Computed values

- WV₂ (Fd3̄m, cubic): LDA unit cell volume 323.2 Å³, number of formula units Z 8
- Ba₃Mn₂WO₉ (P3̄m1, trigonal): r2SCAN+U unit cell volume (15 atoms) 197.7 Å³, volume per atom 13.18 Å³
- Y₂Zr₇P₁₀ (C2/m, monoclinic): r2SCAN unit cell volume 769.9 Å³, number of atoms in the cell 38
- Ti₅WRe₄ (R3̄m, rhombohedral): r2SCAN unit cell volume (hexagonal axes, 30 atoms) 453.6 Å³
- SrMg₄Au₅ (P4/mmm, tetragonal): r2SCAN unit cell volume 192.7 Å³, number of atoms in the cell 10, volume per atom 19.27 Å³
- TiTaS4 (P2/m): r2SCAN+rVV10 unit cell volume 116.3 Å³, number of formula units Z 1
- Cs₃CuGe₄ (Pmmn, orthorhombic): LDA unit cell volume 510.2 Å³, number of formula units Z 2
- B₆N₅Sb (Pmm2, orthorhombic): r2SCAN unit cell volume (Z = 1) 92.36 Å³
- WSi2 (Cmcm): PBE unit cell volume (12 atoms) 180.7 Å³, volume per atom 15.06 Å³
- Mn₃FeB₄ (Pm, monoclinic): r2SCAN unit cell volume (8 atoms) 66.14 Å³
- C₂₀H₂₂CdN₈O₆ (P1̄, triclinic): r2SCAN+rVV10 unit cell volume 543.2 Å³, number of formula units Z 1
- TaNb₄Se₂S₂ (C2/m, monoclinic): PBEsol unit cell volume 315.1 Å³, number of formula units Z 2, volume per atom 17.50 Å³
- SrAg₂S₂ (C2/c, monoclinic): r2SCAN unit cell volume 462.1 Å³, number of atoms in the cell 20
- Hg₂SO₄ (P2/c, monoclinic): MACE-MPA-0+D3(BJ) (machine-learned potential) unit cell volume (14 atoms) 242.9 Å³
- ThPb (Pm3̄m, cubic): BLYP unit cell volume (2 atoms) 65.60 Å³, volume per atom 32.80 Å³
- Ba₈ZnGa₂ (C2/m, monoclinic): r2SCAN+D4 unit cell volume 940.9 Å³, number of atoms in the cell 22